NpLi6RbO6 (R-3m, #166) / r2SCAN+U / NN Li–O separation: 1.97 Å / NN Np–O separation: 2.17 Å / NN Rb–Li separation: 3.04 Å
PtLaGe3 (I4mm, #107), uniaxial strain ∥ [001]: -1.5% / HSE12s / volume: 20.0 Å3/atom
Pt4IrNb5 (P4/mmm, #123) / DFT (r2SCAN) / spectral width of the hyperbolic regime: 0.00 eV / average imaginary part of the interband relative permittivity (800–2500 nm): 35
PtFeBa2O6 (R-3m, #166) / hybrid DFT (HSE06) / largest absolute integrated magnetization in any Fe atomic sphere: 3.88 Bohr magnetons / largest absolute integrated magnetization in any Pt atomic sphere: 0.43 Bohr magnetons / largest absolute integrated magnetization in any O atomic sphere: 0.23 Bohr magnetons
GeTe3 (Pmm2) / r2SCAN+rVV10 / NN Ge–Te separation: 2.83 Å / shortest Te–Te distance: 3.09 Å
Al2Ir2FeMnTi2 (P-4m2, #115) / hybrid DFT (HSE06) (remark: doubtful: it includes the strain energy of another functional's geometry) / enthalpy of formation: -0.65 eV atom⁻¹
4H-SiC (P63mc), K on C's site, site 2b at 1/3 2/3 0.44, in the growth that favours it most / r2SCAN with HSE06 band edges (remark: further charges may be stable) / formation energy at the VBM for charge state -3: 21.46 eV
In5Y3 (Cmcm, #63) / DFT (r2SCAN) (remark: metallic, and in good metals electrons carry most of the heat) / Wiedemann–Franz electronic thermal conductivity at 300 K: 16 W/m-K / K/G: 2.30 / longitudinal speed of sound: 3.84 km s⁻¹ / transverse sound velocity: 2.02 km s⁻¹ / v_m: 2.25 km s⁻¹ / T_D: 227 K / κ_min: 0.50 W/m-K
cubic Ge(111)/trigonal La2O3(01-11) junction, lattice match 2 / r2SCAN+rVV10 / ideal work of separation: 1.50 J/m2 / shortest distance across the interface: 1.87 Å / interface dipole Δ: 2.28 eV
ZnCu2RhBa4 (P-6m2, #187) / r2SCAN+rVV10 / real part of the relative permittivity at 633 nm: -5.2 / imaginary part of the dielectric function at 633 nm: 11
BiCoSnO5 (C2/c) / r2SCAN+U / magnitude of the Co quadrupole coupling constant: 156 MHz / highest nuclear quadrupole resonance frequency of cobalt: 33.5 MHz / EFG tensor eigenvalue V_zz for Sn: 9.71 ×10²¹ V/m² / asymmetry parameter of the electric field gradient at Sn: 0.51
double perovskite ReDyBa2O6 / DFT (r2SCAN) / bare Drude plasma energy: 1.73 eV / lowest plasmon frequency: 0.93 eV / width of the transparent region above the plasmon frequency: 0.29 eV / solar-weighted absorptance of an optically thick sample: 78 % / luminous transmittance of a 10 nm thick film: 97 % / average imaginary part of the interband relative permittivity (800–2500 nm): 2.5